formula & symmetry & case & theory & remark & result \\
\hline
Nb3S4 & P63/m & - & r²SCAN & - & mean CLTE (1000 K) 9.5 10⁻⁶/K; mean CLTE (1300 K) 9.7 10⁻⁶/K \\
C12H12F4O8Zn & P-1 & - & r²SCAN+rVV10 & - & stiffness matrix element C24 -2.9 GPa; stiffness matrix element C25 1.7 GPa; stiffness matrix element C26 -4.8 GPa; stiffness matrix element C34 9.0 GPa; stiffness matrix element C35 -12.9 GPa; stiffness matrix element C36 -9.5 GPa \\
Sr3CaCu2O6 & Cm & - & r²SCAN and HSE06 & - & maximum TSM electromechanical coupling k² 0.2 %; thin-film piezo coefficient e31f (max.) 0.24 C/m2; maximum harvesting FOM (e_31,f)²/(ε_0ε_r) 0.51 GPa \\
YPdSn & P-62m & - & r²SCAN & - & average volume per atom 22 Å³/atom \\
CaCuIn2 & Cmcm & at 2 GPa & GGA-PBEsol & without LO-TO splitting & maximum zone-center phonon frequency (no LO-TO splitting) 199 cm⁻¹ \\
beta-Li3TaO4 & C2/c & neutral Ta vacancy (VTa), Ta-rich conditions & r²SCAN & - & ΔE_f without atomic relaxation 18.66 eV; change in net magnetic moment 1 Bohr magnetons \\
RbScI3 & P63/mmc & - & r²SCAN+rVV10 & - & computed E_g 0.1 eV \\
PtAg5 & P4/mmm & neutral Ag vacancy (VAg) (site 2 of 3), calculated in a cell of 24 atoms & LDA & - & DOS within ~0.4 eV of E_F 0.394 states/eV per atom \\